Simulation summary

According to r2SCAN+U, Cs4Ag3CuF12 (Im-3m) has a volume of 17 Å³/atom.
At the r²SCAN level, NaGeOsO5 (C2/c) shows an energy of formation of -1.6 eV/atom.
According to r2SCAN+rVV10, amorphous Si0.52Y0.21Mg0.17Al0.1O1.22N0.3 (remark: a learned potential made the glass; this method failed its lab check; its conductivities tend to be low) has a Allen-Feldman thermal conductivity at 300 K of 0.961 W/(m K) and a thermal diffusivity at 300 K of 0.437 mm²/s.
According to r2SCAN+rVV10 with HSE06 band edges, the C2/m HgCdO2(11-1)/R-3c AlF3(01-12) heterojunction has a valence offset (film less substrate) of 5.01 eV and a conduction offset (film less substrate) of -3.89 eV.
At the r2SCAN with HSE06's shift level, amorphous Ge19Sb39Te24Se18 (at.%) (remark: a learned potential made the glass) shows a refractive index at 1550 nm of 4.883.
According to GGA-PBEsol, a (100)-oriented HfCoSi surface (P4/nmm) (slab thickness = 7.4 Å) has a surface energy of 2.7 J/m2.
At the r²SCAN level, Zn7Ga3 (C2/m) shows a unscreened plasma energy of free electrons of 8.42 eV, a least unscreened plasma energy over polarisations of 6.49 eV, a lowest plasmon of 13.12 eV, a plasmonic quality −ε1/ε2 at 633 nm of 0.47, a sunlight absorbed by an opaque piece of 21 % and a daylight through a 10 nm film of 9 %.
According to r2SCAN+rVV10, Al2Te5 (Cmc2_1) has a calculated layer band gap of 1.58 eV, a calculated layer least direct gap of 1.74 eV and a calculated layer band gap with spin-orbit coupling of 1.49 eV.
According to r2SCAN+rVV10, SrBi2Sb (P4/mmm) has a states at the Fermi level per eV per atom of its element (Sr 4d) of 0.23, a states at the Fermi level per eV per atom of its element (Bi 6s) of 0.035, a states at the Fermi level per eV per atom of its element (Bi 6p) of 0.47, a states at the Fermi level per eV per atom of its element (Sb 5s) of 0.045 and a states at the Fermi level per eV per atom of its element (Sb 5p) of 0.49.
At the r2SCAN+rVV10 level, a Co atom occupying a Fe lattice site in Sc3FeSi3 (C2/m) (site fraction 1/6) shows a density of states within about 0.4 eV of the Fermi level of 0.568 states/eV per atom.
At the GGA-PBEsol level, Ti6InPb (Pm-3) shows a Poisson's ratio (Hill average) of 0.333, a longitudinal speed of sound in a polycrystal of 4.976 km/s, a transverse speed of sound in a polycrystal of 2.492 km/s and an elastic Debye temperature of 319.9 K.
At the r2SCAN + spin-orbit coupling level, conduction electrons in Sc2Se3 (Fddd) (remark: The undoped crystal's own electrons and holes change the coefficient by 10 μV/K or more up to 10¹⁸ per cm³ at 900 K, and the second set's often at heavier doping and lower temperature too. Those values hang on the gap, and on giving electrons and holes the same relaxation time. r2SCAN usually makes a gap too narrow. HSE06 gives these bands a gap of 1.30 eV) shows a Seebeck coefficient at 900 K (doping 1e+18 per cm³) of -405 μV/K, a Seebeck coefficient at 900 K (doping 1e+19 per cm³) of -459 μV/K, a Seebeck coefficient at 900 K (doping 1e+20 per cm³) of -269 μV/K and a Seebeck coefficient at 900 K (doping 1e+21 per cm³) of -98 μV/K.